{"formula": "trigonal SrMg2N2(0001)/B3 BeTe(110) stack", "xc": "r2SCAN+rVV10 with HSE06 band edges", "valence band offset (SrMg2N2 relative to BeTe) [eV]": 1.31, "conduction band offset (SrMg2N2 relative to BeTe) [eV]": 1.87}
{"formula": "rhombohedral RbLuSe2(10-14)/cubic InP(110) stack", "xc": "r2SCAN+rVV10 with HSE06 band edges", "valence band offset (RbLuSe2 relative to InP) [eV]": -0.0924, "conduction band offset (RbLuSe2 relative to InP) [eV]": 1.18}
{"formula": "trigonal HfS2(0001)/wurtzite-stannite Cu2HgSiS4(010) stack", "xc": "r2SCAN+rVV10 with HSE06 band edges", "valence band offset (HfS2 relative to Cu2HgSiS4) [eV]": -1.06, "conduction band offset (HfS2 relative to Cu2HgSiS4) [eV]": -0.85}
{"formula": "monoclinic PbTi3O7(001)/cubic BAs(111)B stack", "xc": "r2SCAN+rVV10 with HSE06 band edges", "valence band offset (PbTi3O7 relative to BAs) [eV]": -2.88, "conduction band offset (PbTi3O7 relative to BAs) [eV]": -1.35}
{"formula": "Pmn21 Ag3AsS4(110) on P63mc GaN(10-10)", "xc": "r2SCAN+rVV10 with HSE06 band edges", "valence band offset (Ag3AsS4 relative to GaN) [eV]": 0.543, "conduction band offset (Ag3AsS4 relative to GaN) [eV]": -1.07}
{"formula": "P-4m2 InGaAs2(100) [zincblende (110)] on Pa-3 MgTe2(110)", "xc": "r2SCAN+rVV10 with HSE06 band edges", "valence band offset (InGaAs2 relative to MgTe2) [eV]": 0.407, "conduction band offset (InGaAs2 relative to MgTe2) [eV]": -0.776}
{"formula": "rhombohedral Al4C3(0001)/cubic MgRh2O4(111) stack", "xc": "r2SCAN+rVV10 with HSE06 band edges", "valence band offset (Al4C3 relative to MgRh2O4) [eV]": 0.95, "conduction band offset (Al4C3 relative to MgRh2O4) [eV]": -0.02}
{"formula": "cubic Mg3P2(110)/γ-Mg2GeO4(110) stack", "xc": "r2SCAN+rVV10 with HSE06 band edges", "valence band offset (Mg3P2 relative to Mg2GeO4) [eV]": 3.09, "conduction band offset (Mg3P2 relative to Mg2GeO4) [eV]": 0.0709}
{"formula": "I-4 Hg2GeSe4(001) on R3m BaTiO3(11-20)", "xc": "r2SCAN+rVV10 with HSE06 band edges", "valence band offset (Hg2GeSe4 relative to BaTiO3) [eV]": 1.47, "conduction band offset (Hg2GeSe4 relative to BaTiO3) [eV]": -1.08}
{"formula": "cubic PbSe(100)/tetragonal SrTiN2(001) stack", "xc": "r2SCAN+rVV10 with HSE06 band edges", "valence band offset (PbSe relative to SrTiN2) [eV]": 0.0476, "conduction band offset (PbSe relative to SrTiN2) [eV]": -1.56}
{"formula": "cubic LiBr(100)/C54 RuAl2(001) stack", "xc": "r2SCAN+rVV10 with HSE06 band edges", "valence band offset (LiBr relative to RuAl2) [eV]": -3.75, "conduction band offset (LiBr relative to RuAl2) [eV]": 1.79}
{"formula": "SiC(110) (F-43m)/cubic ScNiBi(110) stack", "xc": "r2SCAN+rVV10 with HSE06 band edges", "valence band offset (SiC relative to ScNiBi) [eV]": -1.84, "conduction band offset (SiC relative to ScNiBi) [eV]": 0.177}